| crystal | space group | functional | result |
|---|---|---|---|
| CePtIn | No. 189 | PET-OMat-S (machine-learned potential) | unit cell volume 206.8 Å³; number of formula units Z 3; volume per atom 22.98 Å³ |
| CsCl-type LiPd | - | PET-MAD-S 1.6 (machine-learned potential) | unit cell volume 26.01 Å³; number of formula units Z 1 |
| ScAl2 | No. 191 | r2SCAN | unit cell volume 54.79 Å³; number of atoms in the cell 3; volume per atom 18.26 Å³ |
| Ge7Si | No. 35 | PBEsol | unit cell volume 721.2 Å³; number of formula units Z 4; volume per atom 22.54 Å³ |
| NaTaS3 | No. 62 | r2SCAN | unit cell volume 401.0 Å³; number of formula units Z 4 |
| Cu3Cr4Se8 | No. 44 | r2SCAN | unit cell volume 586.2 Å³; number of formula units Z 2 |
| PdSeS | No. 14 | PBEsol | unit cell volume 233.8 Å³; number of formula units Z 4; volume per atom 19.48 Å³ |
| Tl2WCl6 | No. 128 | r2SCAN+U+rVV10 | unit cell volume (18 atoms) 472.0 Å³ |
| Fe6NiPtB8 | No. 5 | PBEsol | unit cell volume 260.8 Å³; number of atoms in the cell 32 |
| calcite-type gallium orthoborate | No. 167 | r2SCAN | unit cell volume (hexagonal axes) 258.0 Å³; number of atoms in the cell 30 |
| Mg2Zn3S5 | No. 119 | HSE06 | unit cell volume (20 atoms) 419.7 Å³ |
| ZrWO4 | No. 7 | SevenNet-0 (machine-learned potential) | unit cell volume (Z = 2) 144.3 Å³ |